Formula	Space group	System	Theory	Remark	Result
ScAsS	Pnma, no. 62	temperature: 300	Boltzmann equation in the hybrid HSE06	k-mesh untested	average lattice thermal conductivity at room temperature from the Boltzmann transport equation (HSE06) 4.62 W/m-K; smallest eigenvalue of κ_lat (HSE06, phonon BTE, T = 300 K) 2.09 W/m-K; lattice thermal conductivity anisotropy ratio κ_max/κ_min at room temperature (BTE, HSE06) 3.61
Ag2ZnSiS4	Pc, no. 7	temperature: 300	Boltzmann equation in the hybrid HSE06	-	average lattice thermal conductivity at room temperature from the Boltzmann transport equation (HSE06) 0.82 W/m-K; smallest eigenvalue of κ_lat (HSE06, phonon BTE, T = 300 K) 0.79 W/m-K; lattice thermal conductivity anisotropy ratio κ_max/κ_min at room temperature (BTE, HSE06) 1.10; average phonon linewidth as a percentage of frequency at room temperature from a BTE calculation at the HSE06 level 4.17 %; κC/(κP + κC) at room temperature (phonon BTE, HSE06) 14.86 %